[r²SCAN+rVV10] stannite-type CdCu2SiTe4(101) slab, top layer half a layer of Cd, then Te, from the bulk band edges: E_vac − E_CBM = 4.03 eV
[HSE06] red copper oxide(010) slab (space group Cmcm, No. 63), top layer Cu, then O, from the bulk band edges: E_vac − E_CBM = 3.29 eV; vs expt.: Cu2O (cuprite, Pn-3m): surface electron affinity 3.3 eV (approximate)
[PBEsol] ClO3SeTb(010) slab (space group Pnma, No. 62), thickness t = 7.0 Å: E_vac − E_CBM = 4.99 eV
[r²SCAN+rVV10] CdI2-type magnesium diiodide(10-10) slab, top layer I, then Mg, from the bulk band edges: E_vac − E_CBM = 2.87 eV
[r²SCAN] La2PtO2 (space group I4/mmm), (101) surface, ending in La over O, from the bulk band edges: E_vac − E_CBM = 1.35 eV
[r²SCAN+rVV10] Pb9O4Br10 (space group P4/n), (100) surface, ending in Pb over 2 Br, from the bulk band edges: E_vac − E_CBM = 3.00 eV
[HSE06] Ba2GeS10Sb4(001) slab (space group P4_2/mbc, No. 135), top layer 2 S, then Sb4S2, from the bulk band edges: E_vac − E_CBM = 4.16 eV
[HSE06] cesium potassium titanium fluoride (Cs2KTiF6) (space group Immm, No. 71), (001) surface plane, top layer F, then 2 Cs, from the bulk band edges: E_vac − E_CBM = 0.04 eV
[r²SCAN+U] h-indium manganite(21-30) slab (space group P6_3cm, No. 185), top layer half a layer of O, then 0.5 Mn (out of MnInO), half a layer of O, Mn0.5InO2 (out of MnInO3) and MnInO3, from the bulk band edges: E_vac − E_CBM = 4.40 eV
[HSE06] yttrium osmium iodide (Y6OsI10) (space group P-1, No. 2), (010) surface plane, top layer I, then I and YI, from the bulk band edges: E_vac − E_CBM = 3.67 eV
[r²SCAN] barium platinum titanium oxide (Ba4PtTi2O10) (space group Cmce, No. 64), (001) surface plane, top layer half a layer of O, then TiO2, from the bulk band edges: E_vac − E_CBM = 2.92 eV
[r²SCAN] zirconium orthogermanate(110) slab (space group I4_1/a, No. 88), top layer O, then O and ZrGe, from the bulk band edges: E_vac − E_CBM = 3.21 eV
[TM] MgCdZn3Te5 (space group Imm2), (010) surface, 8.8 Å film: E_vac − E_CBM = 3.42 eV
[r²SCAN+rVV10] ordered CdTe0.25Se0.25S0.5(110) slab (space group I-42m, No. 121), top layer Cd2TeSe, then Cd, from the bulk band edges: E_vac − E_CBM = 4.94 eV
[LDA] Y2ScN3 (space group P-3m1), (11-20) surface, 8.4 Å film: E_vac − E_CBM = 3.02 eV
[r²SCAN] thallium praseodymium molybdenum oxide (TlPrMo2O8) (space group P4/nnc, No. 126), (112) surface plane, top layer O, then O, from the bulk band edges (remark: 4f levels left out): E_vac − E_CBM = 3.39 eV
[HSE06] Ag2Ga2TeSe3 (space group C2), (110) surface, ending in Ag over Se, from the bulk band edges: E_vac − E_CBM = 4.14 eV
[r²SCAN] strontium cobalt iridium oxide (Sr3CoIrO6) (space group R-3c, No. 167), (01-12) surface plane, top layer half a layer of SrCo, then O, from the bulk band edges: E_vac − E_CBM = 2.42 eV
[HSE06] Ba3SrMo4O16 (space group P1), (01-1) surface, ending in 2 Ba over 2 O, from the bulk band edges: E_vac − E_CBM = 0.97 eV
[r²SCAN+U] cesium barium chromium fluoride (CsBa2Cr2F11) (space group I4/mmm, No. 139), (001) surface plane, top layer CsF, then Cr, from the bulk band edges: E_vac − E_CBM = 1.63 eV
[r²SCAN] yttrium gallium sulfide (Y3GaS6) (space group Cmc2_1, No. 36), (110) surface plane, top layer S, then Y, from the bulk band edges: E_vac − E_CBM = 3.47 eV
[r²SCAN] Bi12SiO20 (space group I23), (100) surface, ending in 2 O over Bi2O2, from the bulk band edges: E_vac − E_CBM = 3.03 eV
[r²SCAN] Mo3O12Rb2Se(10-10) slab (space group P6_3, No. 173), top layer O (out of MoO4), then half a layer of Se, O, MoO3 (out of MoO4) and MoO2, from the bulk band edges: E_vac − E_CBM = 4.46 eV
[HSE06] AsPSiZn(001) slab (space group I2_12_12_1, No. 24), top layer half a layer of As, then ZnSi, from the bulk band edges: E_vac − E_CBM = 4.04 eV